Simulation summary

[SevenNet-0 (machine-learned potential)] Al4HfC4 (P-3m1): cell volume = 212.9 Å³, number of formula units Z = 2
[DFT (r2SCAN)] ZnGa3 (Cm): cell volume V = 148.4 Å³, number of formula units Z = 2
[optB86b-vdW] anti-CdI2-type Ta2C: volume of the unit cell = 41.31 Å³, number of formula units Z = 1, volume per atom = 13.77 Å³
[DFT (r2SCAN)] LuRhZn4 (F-43m): cell volume V (Z = 4) = 358.1 Å³
[DFT (r2SCAN)] Nb2Co2SiGe (P-4m2): volume of the conventional unit cell = 89.32 Å³, number of formula units Z = 1
[DFT (r2SCAN)] CaZrNi4 (F-43m): volume of the unit cell (24 atoms) = 340.3 Å³
[PET-OMat-S (machine-learned potential)] CoPt2 (I4/mmm): volume of the conventional unit cell (6 atoms) = 85.09 Å³
[DFT-LDA] GaInP2 (P3m1): unit cell volume = 176.9 Å³, number of formula units Z = 2
[SevenNet-l3i5 (machine-learned potential)] Mn4GaAl5 (C2/m): unit cell volume = 293.4 Å³, number of formula units Z = 2
[DFT (PBEsol)] Cr4OsGaC2 (P-6m2): unit-cell volume (8 atoms) = 84.72 Å³, volume per atom = 10.59 Å³
[HSEsol] PtNiCu2 (P4/mmm): volume of the unit cell = 48.12 Å³, number of atoms in the cell = 4
[GFN1-xTB (tight binding)] ordered InP0.5As0.25Sb0.25 (Pmm2): unit-cell volume = 229.6 Å³, number of atoms in the cell = 8
[hybrid DFT (HSE06)] Hf3NbCN3 (P4/mmm): cell volume (8 atoms) = 92.05 Å³
[DFT (r2SCAN)] Ba2In2Se5 (Pbca): volume of the conventional unit cell (72 atoms) = 2274 Å³
[DFT (r2SCAN)] α-Ti (P63/mmc): unit cell volume = 34.61 Å³, number of atoms in the cell = 2
[DFT (r2SCAN)] Zr3Ti3Ir2 (R32): unit-cell volume (hexagonal axes) = 426.4 Å³, number of formula units Z = 3, volume per atom = 17.77 Å³